crystal & symmetry & system & method & remark & result & experiment \\
\hline
chalcopyrite magnesium silicon phosphide & - & - & r2SCAN meta-GGA & - & shear modulus 37.7 GPa; Young's modulus (Y) 97.5 GPa; Poisson's coefficient ν 0.29; crystallographic density Dx 2.28 g/cm3; bulk modulus of elasticity 78.1 GPa; universal elastic anisotropy (AU) 1.3 & density = 2.29 g/cm³ (chalcopyrite, from lattice constants) \\
AlB5P5As & Pm & -1% uniaxial strain along [010] & r2SCAN meta-GGA & - & density of states within about 0.4 eV of the Fermi energy 0.059 states/eV per atom; energy relative to the unstrained structure 1.299 meV per atom; stress along the uniaxial loading direction (positive for tension) -2.857 GPa & - \\
CaLa8Rh4 & C2/m & - & r2SCAN meta-GGA & - & elastic tensor component C11 50.2 GPa; elastic tensor component C12 23.1 GPa; elastic tensor component C13 17.8 GPa; elastic tensor component C22 59.7 GPa; elastic tensor component C23 26.9 GPa; elastic tensor component C33 45.2 GPa & - \\
P6/mmm NdGa₂(0001) with a Pm-3m ZrRu(110) overlayer & - & - & r2SCAN+rVV10 & - & work of interfacial separation 3.21 J/m2; shortest film–substrate distance 2.52 Å; ΔΦ (ZrRu relative to NdGa₂) -0.128 eV & - \\
BiCoTi & F-43m, No. 216 & electrons in the conduction band & r2SCAN+SOC & The undoped crystal's own electrons and holes change the coefficient by 10 μV/K or more up to 10¹⁹ per cm³ at 900 K, and the second set's often at heavier doping and lower temperature too. Those values hang on the gap, and on giving electrons and holes the same relaxation time. HSE06 gives these bands a gap of 1.10 eV & Seebeck coefficient α for a doping density of 1e+18/cm³ at 600 K -771 μV K⁻¹; Seebeck coefficient α for a doping density of 1e+19/cm³ at 600 K -577 μV K⁻¹; Seebeck coefficient α for a doping density of 1e+20/cm³ at 600 K -380 μV K⁻¹; Seebeck coefficient α for a doping density of 1e+21/cm³ at 600 K -189 μV K⁻¹ & - \\
InBiPbCl₆ & P-31c, No. 163 & - & r2SCAN+rVV10 & - & effective mass of conduction electrons within the a–b plane 0.59 mₑ; electron effective mass along the c axis 0.93 mₑ & - \\
MoBaF₆ & P-1, No. 2 & - & r2SCAN+U & - & rms vibrational amplitude of barium along a single axis at T = 0 K 0.040 Å; rms vibrational amplitude of molybdenum along a single axis at T = 0 K 0.037 Å; rms vibrational amplitude of fluorine along a single axis at T = 0 K 0.068 Å & - \\
UK₃O₂F₅ & I4₁/a, No. 88 & - & r2SCAN meta-GGA & - & shortest U–O bond length 1.82 Å; shortest U–F bond length 2.25 Å; shortest K–F bond length 2.54 Å & - \\
La4Y3S8 & C2/m & - & r2SCAN+rVV10 & - & bare Drude plasma energy 3.74 eV; smallest principal Drude plasma energy ħω_p 3.67 eV; lowest plasmon excitation energy 2.05 eV; above-plasmon transparency window width 0.00 eV; −ε1/ε2 at 633 nm 0.42; solar absorptivity of the opaque material 47 % & - \\
SnCu₂Sr & P6₃/mmc, No. 194 & - & EV93 & - & density of states within about 0.2 eV of the Fermi energy 0.360 states/eV per atom & - \\
LaKGeS₄ & P2₁, No. 4 & - & r2SCAN meta-GGA & - & index of refraction (polarization at polar angle 3° from z, azimuth 0° from x) 1.960; refractive index nb (E ∥ b) 2.192; index of refraction (polarization at polar angle 87° from z, azimuth 180° from x) 2.232 & - \\
tellurium tetraiodide & I4₁/amd, No. 141 & using the r2SCAN-rVV10 relaxed structure & HSE06 hybrid DFT & - & calculated bandgap energy 2.25 eV & - \\
Zn₂HgTe₃ & Cc, No. 9 & Te-site N (N_Te), site 4a: 0.13 0.26 0.87 & HSE06 hybrid DFT & - & trap level Et − Ev (0/−) 0.03 eV; trap depth Ec − Et (0/−) 1.41 eV & - \\
1T-zirconium diselenide & P-3m1, No. 164 & - & GGA-PBE & - & formation energy from the elements -1.36 eV per atom & - \\
ZnBa₅ & C2/m, No. 12 & - & r2SCAN meta-GGA & metallic, and in good metals electrons carry most of the heat & B/G ratio 1.45; longitudinal elastic wave velocity (vl) 2.27 km/s; transverse acoustic velocity 1.36 km/s; mean sound velocity vm 1.50 km/s; TD 118 K; glass limit of κ_lat 0.19 W/(m·K) & - \\
Hg2Ga2Se3Te & R3m & - & rVV10 & - & formation energy from the elements -0.14 eV per atom & - \\